With r2SCAN, we obtain for NaSbSe₂ in R-3m ((11-20) plane strained biaxially by -0.75%) a min. optical phonon freq. at Γ (imag. as negative) of 46.09 cm^-1. With PET-MAD-S 1.6 (machine-learned potential), we obtain for SrPtGe₃ in I4mm ([001] axis strained uniaxially by +2.4%) a volume per atom of 20.9 Å3/atom. Calculations on a F dopant on an O site in V₂O₅ in Cmcm (site (0, 0.04, 0.12), multiplicity 8, Wyckoff letter f) with DD-RSH-CAM yield a charge-state transition level (+/0) referenced to the VBM of 2.25 eV and a charge-state transition level (+/0) under the CBM of 3.12 eV. Calculations on holes in TlGaSe2 in I4/mcm with HSE06+SOC yield a S at carrier concentration 1e+18 cm⁻³ and T = 600 K of 558 μV/K, a S at carrier concentration 1e+19 cm⁻³ and T = 600 K of 363 μV/K, a S at carrier concentration 1e+20 cm⁻³ and T = 600 K of 172 μV/K and a S at carrier concentration 1e+21 cm⁻³ and T = 600 K of 41 μV/K. Calculations on Cs₂SeI₄ in I4/mmm ((001) plane strained biaxially by -3%) with PBEsol yield a min. optical phonon freq. at Γ (imag. as negative) of 11.85 cm^-1, a mean electronic dielectric constant ε∞ of 4.438 and a directionally averaged long-wavelength refractive index of 2.107. Calculations on SrCu₂S₂ in I4₁/amd with r2SCAN yield a bulk modulus B0 of 46 GPa. Calculations on SnPb₃F₄Br₄ in Cm (+1.6% axial strain along [010] at fixed cross-section) with rVV10 yield a calculated minimum vertical band gap of 2.419 eV. With HSE06+D3(BJ), we obtain for ZrSHCl in R3m ([1-100] axis strained uniaxially by -2.4%) a min. optical phonon freq. at Γ (imag. as negative) of 196.7 cm^-1. With r2SCAN, we obtain for Ba₂Ir₂Ga₂B in C2/m an elastic constant C44 of 27.0 GPa, an elastic constant C55 of 21.3 GPa, an elastic constant C66 of 20.8 GPa, an elastic constant C15 of -8.8 GPa, an elastic constant C25 of 0.0 GPa and an elastic constant C35 of -12.1 GPa. With r2SCAN, we obtain for SrSi(PO₄)₂ in C2/m an elastic constant C11 of 159 GPa, an elastic constant C12 of 84.7 GPa, an elastic constant C13 of 30.2 GPa, an elastic constant C22 of 331 GPa, an elastic constant C23 of 51.0 GPa and an elastic constant C33 of 146 GPa. With r2SCAN+rVV10 with HSE06 band edges, we obtain for a divanadium carbide (010) (Pbcn) contact to gallium oxide (0001) (R-3c) (remark: this method failed a lab check: a barrier's change between two metals on one substrate) a Schottky barrier Φn of 0.593 eV and a Schottky barrier Φp of 4.04 eV. Calculations on TiNiPd in C2/m with r2SCAN yield a Bader volume averaged over Ti sites of 9.4 Å³, a Bader volume averaged over Ni sites of 13.6 Å³ and a Bader volume averaged over Pd sites of 18.0 Å³. Calculations on CaNi₂Al₁₀ in Cmcm with r2SCAN yield a 3d-projected local density of states at the Fermi level per eV per calcium atom of 0.33, a 3d-projected local density of states at the Fermi level per eV per nickel atom of 0.43 and a 3p-projected local density of states at the Fermi level per eV per aluminum atom of 0.22. With r2SCAN, we obtain for Y₂ScMg₃ in P4/mmm a Bader volume averaged over Y sites of 23.5 Å³, a Bader volume averaged over Sc sites of 19.3 Å³ and a Bader volume averaged over Mg sites of 30.4 Å³. With r2SCAN with HSE06 band edges, we obtain for interstitial O in RbTiO(PO₄) in Pna2₁ an unpaired-spin count for q = +3 of 1, an unpaired-spin count for q = +2 of 2, an unpaired-spin count for q = +1 of 1, an unpaired-spin count for q = 0 of 0.00 and an unpaired-spin count for q = -2 of 0.00. With r2SCAN+rVV10, we obtain for (Al₂O₃)₀.₂₇₇(K₂O)₀.₁₈₂(CaO)₀.₃₀₇(SiO₂)₀.₂₃₄ glass (remark: a learned potential made the glass) a harmonic phonon specific heat at 100 K of 0.323 J/(g K), a harmonic phonon specific heat at 150 K of 0.472 J/(g K), a harmonic phonon specific heat at 200 K of 0.587 J/(g K), a harmonic phonon specific heat at 250 K of 0.677 J/(g K), a harmonic phonon specific heat at room temperature of 0.748 J/(g K) and a harmonic phonon specific heat at 400 K of 0.846 J/(g K). Calculations on La8RuAg2N in P-1 with r2SCAN yield a Vzz(Ru) of -19.4 ×10²¹ V/m², an EFG asymmetry parameter η at the Ru site of 0.46, a magnitude of the Ru quadrupole coupling constant of 216 MHz, a highest nuclear quadrupole resonance frequency of ruthenium of 62.3 MHz, a Vzz(Ag) of -6.09 ×10²¹ V/m² and an EFG asymmetry parameter η at the Ag site of 0.51. Calculations on C₄H₁₂Cl₄Se₂Te in P2₁/c with r2SCAN+rVV10 yield a C 2p electron count per atom (filled states) of 3.4, a VBM-referenced center of mass of the occupied C 2p partial DOS of -5.30 eV, a H 1s electron count per atom (filled states) of 0.6, a VBM-referenced center of mass of the occupied H 1s partial DOS of -5.63 eV, a Te 5s electron count per atom (filled states) of 2.0 and a VBM-referenced center of mass of the occupied Te 5s partial DOS of -11.02 eV. With r2SCAN, we obtain for Pt₄Cd₃Al in P4/mmm a Fermi-level density of states g(EF) in the presence of SOC of 0.27 per eV per atom. Calculations on Ti₅TaSn₂ in P-4m2 with r2SCAN yield a net magnetic moment μ of 0.59 μB/atom. Calculations on Al₂B₂N₂SbAs in Cm (in the Ga₂B₂N₂SbAs lattice) with PBEsol yield a min. optical phonon freq. at Γ (imag. as negative) of 84.83 cm^-1. Calculations on Ba₂Pd₄AgGe₃ in P-4m2 with r2SCAN yield a calculated band-gap energy of 0.00 eV. Calculations on UOS in P4/nmm with r2SCAN yield a 6d-projected local density of states at the Fermi level per eV per uranium atom of 0.006, a 5f-projected local density of states at the Fermi level per eV per uranium atom of 0.088, a 2p-projected local density of states at the Fermi level per eV per oxygen atom of 0.002 and a 3p-projected local density of states at the Fermi level per eV per sulfur atom of 0.006. With BLYP, we obtain for the (100) surface of La2AgCu in Pmn21 (7.0 Å film) an electronic DOS in a window of about ±0.2 eV centered on the Fermi energy of 1.129 states/eV per atom.